Calculated properties

PbBi$_{2}$Se$_{2}$S$_{2}$ (#166) / r²SCAN+rVV10 / electrons per atom (filled shells, Se 4p): 4.4 / band centre from the valence band top (filled shells, Se 4p): -2.44 eV / electrons per atom (filled shells, S 3p): 4.7 / band centre from the valence band top (filled shells, S 3p): -2.69 eV
Mg4AgAu5 (P4/mmm) / r2SCAN / electrons per atom (filled shells, Ag 4d): 9.9 / band centre from the Fermi level (filled shells, Ag 4d): -4.59 eV / electrons per atom (filled shells, Au 5d): 9.8 / band centre from the Fermi level (filled shells, Au 5d): -4.92 eV
Y3InO (Ama2) / r²SCAN+rVV10 / electrons per atom (filled shells, O 2p): 4.8 / band centre from the Fermi level (filled shells, O 2p): -5.76 eV
U$_{3}$MnSb$_{5}$ (#193) / r2SCAN / electrons per atom (filled shells, U 6d): 2.6 / electrons per atom (filled shells, U 5f): 3.1 / band centre from the Fermi level (filled shells, U 5f): -0.73 eV / electrons per atom (filled shells, Mn 3d): 5.5 / band centre from the Fermi level (filled shells, Mn 3d): -3.54 eV / electrons per atom (filled shells, Sb 5s): 1.5
Ca$_{2}$Sc$_{2}$Bi$_{2}$S (#139) / r²SCAN+rVV10 / electrons per atom (filled shells, Sc 3d): 2.0 / band centre from the Fermi level (filled shells, Sc 3d): -2.64 eV / electrons per atom (filled shells, Bi 6s): 1.8 / band centre from the Fermi level (filled shells, Bi 6s): -11.48 eV / electrons per atom (filled shells, Bi 6p): 4.5 / band centre from the Fermi level (filled shells, Bi 6p): -2.95 eV
MnCuAu$_{6}$ (#12) / r2SCAN / electrons per atom (filled shells, Mn 3d): 5.4 / band centre from the Fermi level (filled shells, Mn 3d): -3.59 eV / electrons per atom (filled shells, Cu 3d): 9.8 / band centre from the Fermi level (filled shells, Cu 3d): -2.31 eV / electrons per atom (filled shells, Au 5d): 9.7 / band centre from the Fermi level (filled shells, Au 5d): -4.68 eV
MgCoRu$_{2}$C (#123) / r2SCAN / electrons per atom (filled shells, Co 3d): 7.6 / band centre from the Fermi level (filled shells, Co 3d): -2.37 eV / electrons per atom (filled shells, Ru 4d): 7.3 / band centre from the Fermi level (filled shells, Ru 4d): -2.28 eV / electrons per atom (filled shells, C 2p): 3.3 / band centre from the Fermi level (filled shells, C 2p): -5.51 eV
YMn4Al8 (I4/mmm, tetragonal) / r2SCAN / electrons per atom (filled shells, Y 4d): 2.3 / band centre from the Fermi level (filled shells, Y 4d): -2.46 eV / electrons per atom (filled shells, Mn 3d): 5.9 / band centre from the Fermi level (filled shells, Mn 3d): -2.39 eV / electrons per atom (filled shells, Al 3p): 2.3 / band centre from the Fermi level (filled shells, Al 3p): -3.63 eV
Sr2Pd4SnSb3 (P-4m2) / r2SCAN / electrons per atom (filled shells, Pd 4d): 9.4 / band centre from the Fermi level (filled shells, Pd 4d): -3.29 eV / electrons per atom (filled shells, Sn 5s): 1.6 / band centre from the Fermi level (filled shells, Sn 5s): -7.28 eV / electrons per atom (filled shells, Sn 5p): 2.8 / band centre from the Fermi level (filled shells, Sn 5p): -3.02 eV
Sc3Pd3Ge2Si (P-62m) / r2SCAN / electrons per atom (filled shells, Ge 4p): 3.3 / band centre from the Fermi level (filled shells, Ge 4p): -2.86 eV / electrons per atom (filled shells, Si 3p): 3.1 / band centre from the Fermi level (filled shells, Si 3p): -3.60 eV
Y5Zn2Sb (I4/mcm) / r2SCAN / electrons per atom (filled shells, Y 4d): 2.2 / band centre from the Fermi level (filled shells, Y 4d): -1.60 eV / electrons per atom (filled shells, Zn 3d): 9.9 / band centre from the Fermi level (filled shells, Zn 3d): -7.20 eV / electrons per atom (filled shells, Sb 5s): 1.5 / band centre from the Fermi level (filled shells, Sb 5s): -9.94 eV
BaBi$_{4}$O$_{6}$Br$_{2}$ (#139) / r²SCAN+rVV10 / electrons per atom (filled shells, O 2p): 5.0 / band centre from the Fermi level (filled shells, O 2p): -3.04 eV / electrons per atom (filled shells, Br 4p): 5.4 / band centre from the Fermi level (filled shells, Br 4p): -3.97 eV
Cs$_{3}$Sn$_{2}$(SO$_{4}$)$_{2}$Cl$_{3}$ (#12) / r2SCAN / electrons per atom (filled shells, S 3p): 1.2 / band centre from the valence band top (filled shells, S 3p): -7.14 eV / electrons per atom (filled shells, Cl 3p): 5.6 / band centre from the valence band top (filled shells, Cl 3p): -2.14 eV / electrons per atom (filled shells, O 2p): 4.9 / band centre from the valence band top (filled shells, O 2p): -3.94 eV
RbTlTeSe$_{4}$ (#8) / r²SCAN+rVV10 / electrons per atom (filled shells, Rb 4p): 6.0 / band centre from the valence band top (filled shells, Rb 4p): -10.73 eV / electrons per atom (filled shells, Tl 6s): 1.9 / band centre from the valence band top (filled shells, Tl 6s): -4.74 eV / electrons per atom (filled shells, Tl 6p): 1.0 / electrons per atom (filled shells, Te 5s): 1.9
Y$_{4}$MnOS$_{6}$ (#186) / r2SCAN / electrons per atom (filled shells, Y 4d): 1.5 / band centre from the valence band top (filled shells, Y 4d): -3.18 eV / electrons per atom (filled shells, Mn 3d): 5.3 / band centre from the valence band top (filled shells, Mn 3d): -2.73 eV / electrons per atom (filled shells, O 2p): 4.9 / band centre from the valence band top (filled shells, O 2p): -4.16 eV
ordered K$_{0.5}$Na$_{0.5}$S (#189) / r²SCAN+rVV10 / electrons per atom (filled shells, K 3p): 6.0 / band centre from the valence band top (filled shells, K 3p): -13.24 eV / electrons per atom (filled shells, S 3p): 4.8 / band centre from the valence band top (filled shells, S 3p): -2.33 eV